Computed values

PBE+D3(BJ) gives rhombohedral InS (R3m) a volume of the conventional unit cell (hexagonal axes) of 314.2 Å³ and a number of formula units Z of 6.

PBEsol gives tetragonal NiZnAl₄ (I422) a volume of the unit cell (Z = 2) of 175.4 Å³.

HSE12s predicts that LuPdCuSn (F-43m) has a unit cell volume (16 atoms) of 292.0 Å³.

PBEsol gives trigonal Ca₃Mg₆Sb₂PAs₃ (P31m) a volume of the conventional unit cell (Z = 1) of 364.0 Å³ and a volume per atom of 24.27 Å³.